First-principles data

Formula & Space group & System & Theory & Result \\
\hline
Al$_{7}$Ba$_{3}$ & Cmcm, No. 63 & - & r2SCAN & atomic volume 30 Å3/atom \\
LiPS$_{4}$Zn & I$\bar{4}$, No. 82 & - & PBEsol & lowest zone-center optical phonon frequency (negative if imaginary) 79.18 1/cm; directionally averaged lattice thermal conductivity κ$_{L}$ at room temperature 3.846 W/mK; lattice thermal conductivity perpendicular to the c axis at room temperature 3.542 W/mK; lattice contribution to the c-axis thermal conductivity at room temperature 4.453 W/mK; direction-averaged lattice contribution to the thermal conductivity at room temperature with every element isotopically pure 3.877 W/mK \\
MoTe2, doped with 10^19.5 cm⁻³ Nb, grown at 800 °C with anion share 0.8 & - & - & VASP (PBEsol with hybrid band edges) & log₁₀(p/cm⁻³) 18.91; acceptor transition level relative to the VBM 0.110 eV; supersaturation of the dopant -0.564 eV \\
LaEuAl2O6 & Imm2 & - & r2SCAN & largest site-resolved magnetic moment 6.05 μ_B; saturation magnetization 0.66 T; Fermi-level spin polarization magnitude 100 %; energetic preference for ferromagnetism over the lowest-lying alternative ordering 7 meV per magnetic atom \\
Ge & Fm-3m & - & r2SCAN & formation energy 0.6 eV atom⁻¹ \\
TiFe4Al8 & I4/mmm & - & r2SCAN & largest site-resolved magnetic moment 1.88 μ_B; saturation magnetization 0.38 T; Fermi-level spin polarization magnitude 26 % \\
AuGaPdSb & P3m1, No. 156 & - & PBE & formation energy -0.3 eV atom⁻¹ \\
HfSiC2 & R3m & -1% uniaxial strain along [0001] & PBEsol & computed direct band gap 1.230 eV \\